Simulation summary

* KWO₃ in Pm3̄m: r²SCAN+rVV10 magnetic moment per formula unit 0.00 μB
* Cs₄LuSc₃O₈ in P2₁2₁2₁: r2SCAN meta-GGA magnetic moment per formula unit 0.00 μB
* Co₃PtNi₃ in P6₃/m: r²SCAN+rVV10 magnetic moment per formula unit 8.40 μB
* Th3SbO6 in R3m: r²SCAN+rVV10 magnetic moment per formula unit 0.00 μB
* monazite-type CaSeO4 in P21/c: r2SCAN meta-GGA magnetic moment per formula unit 0.00 μB
* RbBa₂Zr₂N₄F in I4/mmm: r2SCAN meta-GGA magnetic moment per formula unit 0.00 μB
* Ti₂Fe₃Sn in P3̄m1: r2SCAN meta-GGA magnetic moment per formula unit 4.48 μB
* Ni₉Al₂Te in P4/mmm: r2SCAN meta-GGA magnetic moment per formula unit 1.85 μB
* BaYCuO3 in P2/c: r2SCAN meta-GGA magnetic moment per formula unit 0.00 μB
* PrRhS3 in Pnma: r2SCAN meta-GGA (remark: 4f moments left out) magnetic moment per formula unit 0.00 μB
* Y2Se3 in R-3m: r²SCAN+D4 magnetic moment per formula unit 0.00 μB